First-principles data

* BiMgBa$_2$Sb in Cmc2$_1$, O$_\text{Bi}$: HSE06 ε(+/0) − E$_v$ 0.98 eV, E$_c$ − ε(+/0) 0.22 eV